Computed values

LaPd5Ga2 [Immm] by r2SCAN → maximum ρλ over the transport axes 21.3 ×10⁻¹⁶ Ω m²
YRh2In [P4/mmm] by r2SCAN → maximum ρλ over the transport axes 51.5 ×10⁻¹⁶ Ω m²
Zr8Sn2C3N3 [P-3m1, #164] by r2SCAN → maximum ρλ over the transport axes 38.1 ×10⁻¹⁶ Ω m²
HfIr3Ga2 [P4/mmm, #123] by r2SCAN → maximum ρλ over the transport axes 15.8 ×10⁻¹⁶ Ω m²
CrCo2Pt3 [Cmmm, #65] by r2SCAN → maximum ρλ over the transport axes 23.0 ×10⁻¹⁶ Ω m², spin polarization P of the electric current 33 %
La3Pt4In7 [C2/m] by r2SCAN → maximum ρλ over the transport axes 38.3 ×10⁻¹⁶ Ω m²
MgNb2C [P63/mmc, #194] by r2SCAN → maximum ρλ over the transport axes 35.3 ×10⁻¹⁶ Ω m²
Ca3WN3 [P63/m, #176] by r2SCAN → maximum ρλ over the transport axes 104 ×10⁻¹⁶ Ω m², spin polarization P of the electric current 93 %
Ni3PtSi2 [P4mm, #99] by r2SCAN → maximum ρλ over the transport axes 32.7 ×10⁻¹⁶ Ω m²
Ca2MgAu9Zn2 [C222] by r2SCAN → maximum ρλ over the transport axes 19.9 ×10⁻¹⁶ Ω m²
CoNi2Ir [Pmm2, #25] by r2SCAN → maximum ρλ over the transport axes 9.72 ×10⁻¹⁶ Ω m², spin polarization P of the electric current 46 %
CoNi [C2, #5] by r2SCAN → maximum ρλ over the transport axes 9.22 ×10⁻¹⁶ Ω m², spin polarization P of the electric current 76 %
MnPaO5 [C2/c] by r2SCAN → maximum ρλ over the transport axes 72.4 ×10⁻¹⁶ Ω m², spin polarization P of the electric current 100 %
Zr6FeZn [I4/mmm, #139] by r2SCAN → maximum ρλ over the transport axes 36.6 ×10⁻¹⁶ Ω m²
Dy2Fe14Al3 [R-3m, #166] by r2SCAN → maximum ρλ over the transport axes 20.7 ×10⁻¹⁶ Ω m², spin polarization P of the electric current 76 %
ScZr2NbO [P4/mmm] by r2SCAN → maximum ρλ over the transport axes 12.0 ×10⁻¹⁶ Ω m²
ScMg2Hf [P4mm, #99] by r2SCAN → maximum ρλ over the transport axes 74.9 ×10⁻¹⁶ Ω m²
La2Cu4AlGe3 [P-4m2, #115] by r2SCAN → maximum ρλ over the transport axes 26.1 ×10⁻¹⁶ Ω m²
TaNi2Cu [Pmmn, #59] by r2SCAN → maximum ρλ over the transport axes 17.4 ×10⁻¹⁶ Ω m²
ScCu2P2 [P-3m1] by r2SCAN → maximum ρλ over the transport axes 12.5 ×10⁻¹⁶ Ω m²
MgZr2Ga [P4/mmm, #123] by r2SCAN → maximum ρλ over the transport axes 23.1 ×10⁻¹⁶ Ω m²
Sc4COS2 [P2/m, #10] by r2SCAN → maximum ρλ over the transport axes 21.4 ×10⁻¹⁶ Ω m²
AlTi2V2N3 [P63/mmc, #194] by r2SCAN → maximum ρλ over the transport axes 91.8 ×10⁻¹⁶ Ω m²
La2MnPt4Ga3 [P-4m2] by r2SCAN → maximum ρλ over the transport axes 28.8 ×10⁻¹⁶ Ω m²